First-principles data

Crystal	Space group	Functional	Result
PaLiKTe3	Cmcm	r²SCAN+rVV10	shortest Li–Te distance 2.73 Å; shortest Pa–Te distance 3.10 Å; shortest K–Te distance 3.52 Å
Zn3Ag2Hf	P6/mmm	r2SCAN meta-GGA	Zn–Zn nearest-neighbor distance 2.55 Å; shortest Ag–Zn distance 2.65 Å; shortest Hf–Ag distance 2.95 Å
ScSbTe	Pnma	r²SCAN+rVV10	Sb–Sb nearest-neighbor distance 2.86 Å; shortest Sc–Sb distance 3.00 Å; shortest Sc–Te distance 3.05 Å
CoYb2H5	I4mm	r2SCAN meta-GGA	shortest Co–H distance 1.58 Å; shortest Yb–H distance 2.42 Å
ordered Rb0.8Li0.2I	R-3m	r²SCAN+rVV10	shortest Li–I distance 3.23 Å; shortest Rb–I distance 3.61 Å
Pd2PuGeSi	I4mm	r2SCAN meta-GGA	shortest Ge–Si distance 2.39 Å; shortest Pd–Si distance 2.44 Å; shortest Pu–Ge distance 3.19 Å
LiSCN	Pnma	r2SCAN meta-GGA	shortest C–N distance 1.18 Å; shortest C–S distance 1.62 Å; shortest Li–N distance 2.05 Å
Pd8GeP2	C2/m	r2SCAN meta-GGA	shortest Pd–P distance 2.28 Å; shortest Pd–Ge distance 2.51 Å
NaBaIrF6	P312	r2SCAN meta-GGA	shortest Ir–F distance 2.02 Å; shortest Na–F distance 2.27 Å; shortest Ba–F distance 2.60 Å
HfTiNi2	P21/m	r2SCAN meta-GGA	shortest Ti–Ni distance 2.48 Å; shortest Hf–Ni distance 2.66 Å
PuPdNiO6	P-31c	r²SCAN+U	shortest Pd–O distance 2.01 Å; shortest Pu–O distance 2.07 Å; shortest Ni–O distance 2.08 Å
AuHfSc	P4mm	r2SCAN meta-GGA	shortest Sc–Au distance 2.90 Å; shortest Hf–Au distance 2.92 Å; Hf–Hf nearest-neighbor distance 3.08 Å